ZnCu2SiTeS3 [Cm]; DFT-HSE06; calculated band gap 1.9 eV
Ba6Ge2Br3Cl [C2/m]; DFT-HSE06; calculated band gap 0.1 eV
BiSb3S4F4 [Pm]; DD-RSH-CAM; calculated band gap 2.4 eV
Zn3HgSe3Te [P3m1]; MN15-L; calculated band gap 0.7 eV
Au6PtMg2 [C2/m]; DFT-HSE06; calculated band gap 0.0 eV
MoSn2O7 [P-1]; r2SCAN+rVV10; calculated band gap 2.5 eV
Pb2CaSrTeSeS2 [Pm]; mBJ; calculated band gap 2.3 eV
SnB4S7 [Pmn21]; DFT-HSE06; calculated band gap 3.0 eV
MnHf3Se6 [R-3]; DFT-HSE06; calculated band gap 0.0 eV
VHfO4 [C2/m], (001) biaxial strain, ε = +1.6%; DFT-HSE06; calculated band gap 3.1 eV
Na3B6O10Cl [P212121]; DFT-HSE06; calculated band gap 6.8 eV
Ba6AsS2Br3 [C2/m]; DFT-HSE06; calculated band gap 0.0 eV
AlInS3 [R3m]; r2SCAN+D3(BJ) (remark: doubtful: two programs disagree under rev-vdW-DF2); calculated band gap 2.2 eV
BeHg3S4 [I-42m]; DFT-HSE06; calculated band gap 1.4 eV
Zn2In2O5 [P-3m1]; r2SCANh; calculated band gap 2.4 eV [measured: Zn2In2O5 (phase not stated): band gap = 2.8 eV (n-type conducting)]
La3ScO [Pm-3m]; sX-LDA; calculated band gap 0.0 eV